| Formula | Symmetry | Functional | Remark | Result |
|---|---|---|---|---|
| Li2BeF4 | R-3 | DFT-HSE06 | - | volume of the unit cell (hexagonal axes, 126 atoms) 1370 Å³; volume per atom 10.87 Å³ |
| monoclinic IrScSbTe₅ | C2/m | r2SCAN+rVV10 | - | volume of the unit cell (96 atoms) 2712 Å³ |
| rhombohedral NiF3 | R-3c | HSE12s | - | volume of the conventional unit cell (hexagonal axes) 276.2 Å³; number of atoms in the cell 24; volume per atom 11.51 Å³ |
| trigonal Zn₂Cd₂Se₂TeS | P3m1 | Stillinger-Weber (force field) | - | unit-cell volume 206.0 Å³; number of atoms in the cell 8 |
| tetragonal TiCu₂O₄ | I4/mmm | DFT-r2SCAN | - | unit-cell volume 148.5 Å³; number of atoms in the cell 14 |
| spinel V₂CdO₄ | - | DFT-PBE | - | unit cell volume (56 atoms) 662.5 Å³ |
| monoclinic ScLiPN₃ | Cc | DFT-HSE06 | - | cell volume V 263.3 Å³; number of atoms in the cell 24 |
| orthorhombic Pb₄SrSe₄S | Immm | DFT-r2SCAN | - | unit-cell volume (Z = 2) 584.5 Å³; volume per atom 29.23 Å³ |
| orthorhombic InScRa₂O₅ | Ima2 | DFT-r2SCAN | - | unit cell volume (36 atoms) 621.7 Å³ |
| tetragonal PtMnO₄ | I4₁md | DFT-r2SCAN | - | cell volume V (24 atoms) 240.7 Å³ |
| 1T-chromium ditelluride | - | HSE06+D3 | D3 may have made this false | unit cell volume 71.58 Å³; number of formula units Z 1 |
| monoclinic Fe₂Zr₂Sc₂Si₃Ge | Cm | DFT-HSE06 | - | unit-cell volume 321.0 Å³; number of formula units Z 2 |